{"formula": "YSc", "sg": "P-6m2", "xc": "PET-OMAD-S (machine-learned potential)", "cell volume V (2 atoms) [Å³]": 54.59}
{"formula": "cubic Ag3PO4", "xc": "revPBE", "cell volume V [Å³]": 237.8, "number of atoms in the cell": 16}
{"formula": "CoRuCu2Al8", "sg": "I4/mmm", "xc": "DFT (PBEsol)", "cell volume V (Z = 2) [Å³]": 379.7}
{"formula": "MgPb3Se4", "sg": "Pm-3m", "xc": "PET-OMat-S (machine-learned potential)", "cell volume V (Z = 1) [Å³]": 225.9}
{"formula": "FeAs2", "sg": "Pnnm", "xc": "MACE-MPA-0+D3(BJ) (machine-learned potential)", "cell volume V (Z = 2) [Å³]": 86.19, "volume per atom [Å³]": 14.37}
{"formula": "TaNb2C3", "sg": "Immm", "xc": "DFT (PBEsol)", "cell volume V [Å³]": 131.7, "number of atoms in the cell": 12}
{"formula": "LuYTl2Te3S", "sg": "Pm", "xc": "WC", "cell volume V (Z = 1) [Å³]": 244.9}
{"formula": "zinc-blende InSb", "sg": "F-43m", "xc": "MS2", "cell volume V [Å³]": 276.9, "number of formula units Z": 4}
{"formula": "Ti5Mo3", "sg": "Cmmm", "xc": "DFT (PBEsol)", "cell volume V [Å³]": 250.8, "number of atoms in the cell": 16}
{"formula": "PbInS2Br", "sg": "P21/m", "xc": "r2SCAN+rVV10", "cell volume V (10 atoms) [Å³]": 281.9, "volume per atom [Å³]": 28.19}
{"formula": "AlB2P3", "sg": "I-4m2", "xc": "DFT (PBEsol)", "cell volume V [Å³]": 170.7, "number of formula units Z": 2}
{"formula": "NbNi2", "sg": "Cmcm", "xc": "r2SCAN+rVV10", "cell volume V (Z = 4) [Å³]": 154.3, "volume per atom [Å³]": 12.86}
{"formula": "trigonal BaSi2", "sg": "P-3m1", "xc": "DFT (PBE)", "cell volume V (3 atoms) [Å³]": 76.60}
{"formula": "BaHfIrAl", "sg": "F-43m", "xc": "SCAN", "cell volume V [Å³]": 318.1, "number of atoms in the cell": 16}
{"formula": "18R-SnSe2", "sg": "R-3m", "xc": "PET-OMat-S+D3(BJ) (machine-learned potential)", "cell volume V (hexagonal axes, Z = 9) [Å³]": 694.3}
{"formula": "LuPtSi", "sg": "Fdd2", "xc": "DFT (r2SCAN)", "cell volume V [Å³]": 461.6, "number of atoms in the cell": 24}
{"formula": "LiAlSi7As2", "sg": "C2/m", "xc": "DFT (r2SCAN)", "cell volume V [Å³]": 919.2, "number of atoms in the cell": 44}
{"formula": "Nb4W3Mo2", "sg": "P-3m1", "xc": "SevenNet-l3i5 (machine-learned potential)", "cell volume V (9 atoms) [Å³]": 152.4, "volume per atom [Å³]": 16.93}
{"formula": "HfSeH2", "sg": "R-3m", "xc": "SCAN+rVV10", "cell volume V (hexagonal axes) [Å³]": 303.0, "number of atoms in the cell": 24, "volume per atom [Å³]": 12.62}
{"formula": "Nb2MoReTe8", "sg": "P3m1", "xc": "r2SCAN+rVV10", "cell volume V (12 atoms) [Å³]": 320.5}
{"formula": "AuSn", "sg": "P2/m", "xc": "PET-MAD-S 1.6 (machine-learned potential)", "cell volume V (2 atoms) [Å³]": 43.16}
{"formula": "In2BP2Sb", "sg": "P3m1", "xc": "DFT (PBEsol)", "cell volume V (6 atoms) [Å³]": 138.6}
{"formula": "BaZn2", "sg": "C2/c", "xc": "DFT (PBEsol)", "cell volume V (Z = 4) [Å³]": 293.2}
{"formula": "LiScAs2O7", "sg": "C2", "xc": "DFT (LDA)", "cell volume V [Å³]": 265.5, "number of formula units Z": 2}
{"formula": "CsK3Au2Bi2", "sg": "Pm", "xc": "MACE-MPA-0 (machine-learned potential)", "remark": "doubtful: it relaxed to a cell whose proportions differ from the given one's by over 8%", "cell volume V [Å³]": 313.1, "number of atoms in the cell": 8}
{"formula": "HfTi2TaO8", "sg": "Pmmm", "xc": "DFT (PBE)", "cell volume V (Z = 1) [Å³]": 139.6}
{"formula": "BaRuP", "sg": "P4/nmm", "xc": "DFT (PBEsol)", "cell volume V (Z = 2) [Å³]": 157.1}
{"formula": "W2HfSi2C5", "sg": "P3m1", "xc": "SevenNet-l3i5 (machine-learned potential)", "cell volume V [Å³]": 125.9, "number of atoms in the cell": 10}
{"formula": "HfSnS4", "sg": "P21/m", "xc": "PET-OMat-S (machine-learned potential)", "cell volume V [Å³]": 258.3, "number of formula units Z": 2, "volume per atom [Å³]": 21.52}
{"formula": "Hf2TiPt3Zn3", "sg": "Cmcm", "xc": "DFT (PBEsol)", "cell volume V (Z = 4) [Å³]": 584.6}
{"formula": "Ca2TiMoO6", "sg": "Fm-3m", "xc": "SevenNet-l3i5 (machine-learned potential)", "cell volume V (Z = 4) [Å³]": 497.0, "volume per atom [Å³]": 12.43}
{"formula": "Ta2NbB6", "sg": "P6/mmm", "xc": "SCAN", "cell volume V (Z = 1) [Å³]": 81.58}